DFT results

formula; symmetry; case; method; remark; result
Cs3ZnH5; I4/mcm, tetragonal; missing H atom, 4c site (0, 0, 0), in equilibrium with the host's decomposition products; r2SCAN with HSE06 band edges; further charges may be stable; "energy of formation for net charge +1 with the electron chemical potential at the VBM -1.87 eV; energy of formation for net charge 0 with the electron chemical potential at the VBM 0.51 eV; energy of formation for net charge -1 with the electron chemical potential at the VBM 4.36 eV"
CsOH·3H2O; P21/c, monoclinic; Cs-site Ba, at the allowed chemical potentials that minimize its formation energy; r2SCAN+rVV10 with HSE06 band edges; -; "energy of formation for net charge +1 with the electron chemical potential at the VBM -2.39 eV; energy of formation for net charge 0 with the electron chemical potential at the VBM 3.65 eV; energy of formation for net charge -1 with the electron chemical potential at the VBM 10.16 eV"
Cu2CdGeTe3S; Cm, monoclinic; missing Te atom, Wyck. 2a, frac. coords. 0.63 0 0.19, most defect-favoring growth limit; r2SCAN+rVV10 with HSE06 band edges; further charges may be stable; energy of formation for net charge 0 with the electron chemical potential at the VBM 1.70 eV
ordered Cd0.5Zn0.5Se; Cm, monoclinic; missing Se atom, Wyck. 2a, frac. coords. 0.93 0 0.32, most defect-favoring growth limit; r2SCAN+rVV10 with HSE06 band edges; further charges may be stable; "energy of formation for net charge +2 with the electron chemical potential at the VBM -0.10 eV; energy of formation for net charge +1 with the electron chemical potential at the VBM 1.34 eV; energy of formation for net charge 0 with the electron chemical potential at the VBM 2.08 eV"